First-principles data

BaSnWO6 (space group P312) by MACE-MPA-0 (machine-learned potential) → unit-cell volume (Z = 1) 148.9 Å³
BiCsSeTe (space group No. 160) by r2SCAN+D3(BJ) → unit-cell volume (hexagonal axes) 442.9 Å³, number of atoms in the cell 12, volume per atom 36.91 Å³
InTlP₂Se₆ (space group No. 2) by LAK → unit-cell volume (20 atoms) 586.0 Å³, volume per atom 29.30 Å³
SnLa (space group No. 63) by SevenNet-l3i5 (machine-learned potential) → unit-cell volume (8 atoms) 259.7 Å³
InAg₆ (space group No. 12) by HISS → unit-cell volume 255.3 Å³, number of formula units Z 2
MoRhYO₆ (space group No. 163) by r2SCAN → unit-cell volume 222.8 Å³, number of formula units Z 2, volume per atom 12.38 Å³
Ti3Cu (space group Pm-3n) by PBEsol → unit-cell volume (8 atoms) 119.6 Å³
GaBPAs (space group No. 160) by PET-OMAD-S (machine-learned potential) → unit-cell volume (hexagonal axes) 199.1 Å³, number of atoms in the cell 12
Ru₄BaKAs₄ (space group No. 65) by r2SCAN → unit-cell volume 429.2 Å³, number of atoms in the cell 20
GaCoFe₃ (space group No. 8) by r2SCAN → unit-cell volume (Z = 4) 239.2 Å³
Hg4Se3S (space group Pm) by PET-MAD-S 1.6+D3(BJ) (machine-learned potential) → unit-cell volume 213.8 Å³, number of formula units Z 1, volume per atom 26.73 Å³
Sn₁₂SrNa₁₀ (space group No. 217) by r2SCAN+rVV10 → unit-cell volume (46 atoms) 1402 Å³
Au₄Pt (space group No. 87) by vdW-DF3-opt2 → unit-cell volume 169.7 Å³, number of atoms in the cell 10
ZrLiNaSe₃ (space group No. 12) by r2SCAN → unit-cell volume 538.9 Å³, number of atoms in the cell 24
ordered Si₁.₅Ge₀.₅C (space group No. 156) by LDA → unit-cell volume (12 atoms) 153.1 Å³
Y₄SbP₂Se (space group No. 10) by BEEF-vdW → unit-cell volume 199.4 Å³, number of atoms in the cell 8
In₂Sc₃Se₄ (space group No. 164) by r2SCAN+rVV10 → unit-cell volume 212.6 Å³, number of atoms in the cell 9
Ti (space group No. 166) by SevenNet-0 (machine-learned potential) → unit-cell volume (hexagonal axes) 156.7 Å³, number of atoms in the cell 9
BiSrCsBr₆ (space group No. 149) by r2SCAN → unit-cell volume (Z = 1) 406.9 Å³
NiMg₄Te₄ (space group No. 215) by r2SCAN+rVV10 → unit-cell volume 212.2 Å³, number of formula units Z 1
AgCaYF6 (space group P3) by WC → unit-cell volume (9 atoms) 111.7 Å³
GaSBr (space group No. 31) by r2SCAN+rVV10 → unit-cell volume (Z = 2) 151.9 Å³, volume per atom 25.31 Å³
Lu2BiAsO8 (space group C2) by SevenNet-0 (machine-learned potential) → unit-cell volume 297.7 Å³, number of atoms in the cell 24, volume per atom 12.41 Å³
Na₂RbGd₃S₆ (space group No. 12) by r2SCAN → unit-cell volume (Z = 2) 606.8 Å³
La2Rh4PdBi3 (space group P-4m2) by r2SCAN → unit-cell volume (Z = 1) 221.4 Å³
RhCo₃Y₂ (space group No. 166) by LDA (remark: not the ground state; doubtful) → unit-cell volume (hexagonal axes, 18 atoms) 261.8 Å³
SiNiGe (space group No. 194) by r2SCAN → unit-cell volume 83.48 Å³, number of atoms in the cell 6
InRbCs₂F₆ (space group No. 225) by MACE-MPA-0 (machine-learned potential) → unit-cell volume (40 atoms) 894.9 Å³, volume per atom 22.37 Å³
AlAg₂SrGe (space group No. 5) by PBEsol → unit-cell volume 210.6 Å³, number of atoms in the cell 10
Ba₂GeS₄ (space group No. 62) by r2SCAN+rVV10 → unit-cell volume (Z = 4) 751.8 Å³
FeCr2SeS3 (space group Imm2) by r2SCAN → unit-cell volume (28 atoms) 516.0 Å³
Ba5SrLa2In8 (space group I4/mmm) by PBEsol → unit-cell volume 1092 Å³, number of atoms in the cell 32, volume per atom 34.12 Å³